{"compound": "CaGaO(BO3)", "space_group": "Ccc2", "system": "Be on B's site", "method": "r²SCAN with HSE06 band edges", "300 K emission peak width (FWHM) for capture of a CBM electron by the 0 charge state [eV]": 0.91}
{"compound": "barium lanthanum zinc sulfide (BaLa₂ZnS₅)", "space_group": "I4/mcm, #140", "system": "Zr dopant on a La site", "method": "r²SCAN with HSE06 band edges", "emission FWHM at 300 K for hole capture in charge state 0 [eV]": 0.37}
{"compound": "2H-molybdenum disulfide", "space_group": "P6₃/mmc, #194", "system": "N at an interstitial site", "method": "DD-RSH-CAM", "emission FWHM at 300 K for hole capture in charge state -1 [eV]": 0.17}
{"compound": "In3GaP4", "space_group": "P-43m", "system": "O on P's site", "method": "r²SCAN with HSE06 band edges", "emission FWHM at 300 K for hole capture in charge state 0 [eV]": 0.27}
{"compound": "magnesium molybdenum nitride (Mg₃MoN₄)", "space_group": "Pmn2₁, #31", "system": "Al dopant on a Mg site, site 4b at 0.25 0.33 0.5", "method": "r²SCAN with HSE06 band edges", "remark": "further charges may be stable", "emission FWHM at 300 K for hole capture in charge state 0 [eV]": 0.57}
{"compound": "Zr₃SiO₈", "space_group": "I4̄2m, #121", "system": "Al dopant on a Zr site, site 4d at 0 0.5 0.25", "method": "r²SCAN with HSE06 band edges", "300 K emission peak width (FWHM) for capture of a CBM electron by the 0 charge state [eV]": 0.70}
{"compound": "barium bismuth oxide (BaBi₂O₄)", "space_group": "C2/m, #12", "system": "F dopant on an O site, site 4i at 0.34 0 0.58", "method": "r²SCAN+rVV10 with HSE06 band edges", "emission FWHM at 300 K for hole capture in charge state -1 [eV]": 0.47}
{"compound": "BiSnBS₄", "space_group": "P2₁, #4", "system": "antisite Bi on the Sn sublattice", "method": "r²SCAN+rVV10 with HSE06 band edges", "remark": "further charges may be stable", "emission FWHM at 300 K for hole capture in charge state -1 [eV]": 0.50}
{"compound": "Li₂SrGeS₄", "space_group": "I4̄2m, #121", "system": "Al dopant on a Ge site", "method": "r²SCAN with HSE06 band edges", "300 K emission peak width (FWHM) for capture of a CBM electron by the 0 charge state [eV]": 0.53}
{"compound": "barium indium oxide (BaIn₂O₄)", "space_group": "P2₁/m, #11", "system": "Ni dopant on an In site, site 2e at 0.84 0.25 0.89", "method": "r²SCAN with HSE06 band edges", "emission FWHM at 300 K for hole capture in charge state -1 [eV]": 0.59}
{"compound": "K4SnO4", "space_group": "P-1", "system": "K vacancy, site 2i at 0.26 0.91 0.33", "method": "r²SCAN with HSE06 band edges", "remark": "further charges may be stable", "300 K emission peak width (FWHM) for capture of a CBM electron by the 0 charge state [eV]": 0.63}
{"compound": "Y3BiO7", "space_group": "P-1", "system": "Y on Bi's site, site 1b at 0 0 0.5", "method": "r²SCAN with HSE06 band edges", "remark": "further charges may be stable", "300 K emission peak width (FWHM) for capture of a CBM electron by the -1 charge state [eV]": 0.66}
{"compound": "triclinic CaGe₂O₅", "system": "N dopant on an O site, site 2i at 0.38 0.23 0.07", "method": "r²SCAN with HSE06 band edges", "300 K emission peak width (FWHM) for capture of a CBM electron by the 0 charge state [eV]": 0.71}
{"compound": "ordered Mg₀.₇₅Cd₀.₂₅Te", "space_group": "P4̄m2, #115", "system": "Co dopant on a Mg site, site 2f at 0.5 0.5 0.25", "method": "r²SCAN+rVV10 with HSE06 band edges", "emission FWHM at 300 K for hole capture in charge state -1 [eV]": 0.24}
{"compound": "Sr₂O(CN₂)", "space_group": "R3̄m, #166", "system": "Mn dopant on a Sr site", "method": "r²SCAN with HSE06 band edges", "300 K emission peak width (FWHM) for capture of a CBM electron by the +1 charge state [eV]": 0.80}
{"compound": "potassium erbium oxide (KErO₂)", "space_group": "R3̄m, #166", "system": "K vacancy", "method": "r²SCAN with HSE06 band edges", "remark": "further charges may be stable", "300 K emission peak width (FWHM) for capture of a CBM electron by the 0 charge state [eV]": 0.59}
{"compound": "Mg₃Te₂Se", "space_group": "Cc, #9", "system": "Te vacancy, site 4a at 0.39 0.25 0.64", "method": "r²SCAN+rVV10 with HSE06 band edges", "remark": "further charges may be stable", "300 K emission peak width (FWHM) for capture of a CBM electron by the +1 charge state [eV]": 0.52}
{"compound": "calcium niobium oxide (CaNb₂O₄)", "space_group": "Pbcm, #57", "system": "O vacancy, site 4d at 0.49 0.64 0.25", "method": "DD-RSH-CAM", "emission FWHM at 300 K for hole capture in charge state -1 [eV]": 0.34}
{"compound": "Sr2InTaO6", "space_group": "C2/m", "system": "Sr on In's site", "method": "r²SCAN with HSE06 band edges", "300 K emission peak width (FWHM) for capture of a CBM electron by the 0 charge state [eV]": 0.76}
{"compound": "YVO4", "space_group": "I41/amd", "system": "V on Y's site", "method": "DFT-HSE06", "300 K emission peak width (FWHM) for capture of a CBM electron by the +1 charge state [eV]": 0.69}
{"compound": "Y₃ONS₂", "space_group": "C2/m, #12", "system": "Mg dopant on an Y site, site 4i at 0.2 0 0.67", "method": "r²SCAN with HSE06 band edges", "remark": "further charges may be stable", "300 K emission peak width (FWHM) for capture of a CBM electron by the 0 charge state [eV]": 0.46}
{"compound": "iron diarsenide", "space_group": "Pnnm, #58", "system": "As vacancy", "method": "r²SCAN with HSE06 band edges", "remark": "further charges may be stable", "300 K emission peak width (FWHM) for capture of a CBM electron by the +2 charge state [eV]": 0.19}
{"compound": "palladium sulfate", "space_group": "C2/c, #15", "system": "Cu at an interstitial site", "method": "r²SCAN with HSE06 band edges", "remark": "further charges may be stable", "emission FWHM at 300 K for hole capture in charge state 0 [eV]": 0.55}
{"compound": "hexagonal rubidium magnesium fluoride", "space_group": "P6₃/mmc, #194", "system": "Rb vacancy, site 4f at 1/3 2/3 0.1", "method": "r²SCAN with HSE06 band edges", "remark": "further charges may be stable", "300 K emission peak width (FWHM) for capture of a CBM electron by the 0 charge state [eV]": 0.98}